Crystal; Symmetry; System; Functional; Remark; Result
C15 TiCo₂; #227; dilute Bi impurity; r2SCAN; it replaces Ti; "enthalpy of dissolution per solute atom at saturation 1.06 eV; volume change of the host lattice 7.0 Å³ per solute atom"
CuMgVO₄; #63; nitrogen-on-oxygen substitution (N_O), on the 8f position with (x, y, z) = (0, 0.24, 0.53); DD-RSH-CAM; further charges may be stable; "transition level ε(0/-) measured from the VBM 2.70 eV; transition level ε(0/-) measured down from the CBM 1.38 eV"
ordered Hf₀.₅Ti₀.₅Si₂; #38; -; r2SCAN; -; "interband imaginary permittivity ε″ at 0.5 eV 65; interband imaginary permittivity ε″ at 0.75 eV 36; interband imaginary permittivity ε″ at 1 eV 30; interband imaginary permittivity ε″ at 1.25 eV 26; interband imaginary permittivity ε″ at 1.5 eV 23; interband imaginary permittivity ε″ at 2 eV 24"
Ba₇Zr(BO₃)₆; #148; -; r2SCAN; -; specific heat cv at 298 K 0.397 J/(g K)
Sc₂RhO₅; #9; -; r2SCAN; -; E_f -2.69 eV/atom
non-crystalline SiNO (atomic ratio Si:N:O = 36.4:18.2:45.5); -; iron-on-silicon substitution (Fe_Si); HSE06; "this method missed its lab check in oxides; a learned potential made the glass; HSE06 spreads holes too much in silica; only 2 of 6 sites gave a value"; "site-to-site standard deviation of the vertical transition level (+1 → 0) relative to the valence band maximum 0.29 eV; site-to-site standard deviation of the vertical transition level (-1 → 0) relative to the valence band maximum 0.24 eV"
BaSn₂VCl₈; #2; -; HSE06; -; calculated electronic band gap 3.22 eV
Zn₇In; #225; -; r2SCAN; -; "reflectance (λ = 450 nm) 78 %; reflectance (λ = 550 nm) 83 %; reflectance (λ = 633 nm) 96 %; reflectance (λ = 650 nm) 96 %"
AuAsO₂; #5; -; r2SCAN+rVV10; without LO-TO splitting; highest Γ-point phonon frequency 836 cm⁻¹
Ir₂CoAl₃; #123; -; r2SCAN+SOC; -; "mean density of states in a window of roughly ±0.2 eV centred on EF 0.176 states/eV per atom; maximum spin magnetic moment on a single atom 0.684 μB; magnitude of the largest atomic orbital magnetic moment 0.020 μB"
AuAs₃O₆; #10; -; SevenNet-l3i5+D3(BJ) (machine-learned potential); doubtful: it relaxed to a cell whose proportions differ from the given one's by over 8%; minimum optical phonon frequency ω_min at the Γ point (imaginary modes negative) -161.4 cm⁻¹
Hg₂ZrS₂; #164; -; r2SCAN+rVV10 shifted to the HSE06 gap; -; "RI at 589 nm (polarization ⊥ c) 4.27; nc(589 nm) 3.41"
Ag₄S₂F₃; #15; -; r2SCAN; -; magnetic moment per atom 0.00 μB per atom
Ag₂AlTe₃; #9; -; r2SCAN+rVV10; -; "number of 4d electrons per silver atom in filled states 9.8; occupied Ag 4d band center relative to the Fermi level -4.01 eV; number of 3p electrons per aluminum atom in filled states 1.8; number of 5s electrons per tellurium atom in filled states 1.7; occupied Te 5s band center relative to the Fermi level -11.17 eV; number of 5p electrons per tellurium atom in filled states 4.5"
FeV₃O₈; #1; -; r2SCAN+U; -; magnetic moment per atom 0.25 μB per atom
DyCr2Si2; I4/mmm; -; r2SCAN; -; "CIELAB lightness L* 77; a* value 3; b* value 9; CIELAB chroma 10"
YSi₃N₅; #19; sulfur-on-nitrogen substitution (S_N), crystallographic site 4a located at 0.18, 0.7, 0.7; r2SCAN with HSE06 band edges; -; "transition level ε(+/-) measured from the VBM 4.00 eV; transition level ε(+/-) measured down from the CBM 1.15 eV"
Zr6Pt2P; P-62m; -; r2SCAN; -; "abs. cross section per particle volume (small sphere in water, 400–700 nm) 18 μm²/μm³; abs. cross section per particle volume (small sphere in water, 700–1350 nm) 4.4 μm²/μm³"
CaScIn2; P4/mmm; -; r2SCAN; -; "Vzz(Ca) -0.57 ×10²¹ V/m²; asymmetry parameter of the electric field gradient at Ca 0.00; absolute value of the nuclear quadrupole coupling constant of calcium 0.564 MHz; maximum calcium nuclear quadrupole resonance (NQR) frequency 0.121 MHz; Vzz(Sc) 1.69 ×10²¹ V/m²; asymmetry parameter of the electric field gradient at Sc 0.00"
CaPtSn; #62; tin-119 Mössbauer spectra; r2SCAN; -; "isomeric shift of Sn referred to CaSnO₃ or SnO₂ 1.73 mm/s; quadrupole splitting ΔEQ of Sn -0.89 mm/s; Vzz(Sn) 10.5 ×10²¹ V/m²; asymmetry parameter of the electric field gradient at Sn 0.36"
Tb₃Au₃Sb₄; #220; -; r2SCAN; -; "elastic constant C11 144 GPa; elastic constant C12 59.8 GPa; elastic constant C44 45.0 GPa"
Sc₄CoNi₃; #123; -; r2SCAN; -; "log-log slope of magnetic moment versus volume 2.08; bulk modulus 111 GPa"
MgIn₁₉; #123; -; r2SCAN; -; "number of 5s electrons per indium atom in filled states 1.3; occupied In 5s band center relative to the Fermi level -4.54 eV; number of 5p electrons per indium atom in filled states 1.8; occupied In 5p band center relative to the Fermi level -3.61 eV"
IrRhCu₂; #99; -; PBEsol+DMFT; -; "largest screened d-shell local moment in the paramagnetic phase 0.118 μB; maximum short-time (τ = 0) d-shell moment 1.257 μB; effective mass enhancement 1.071"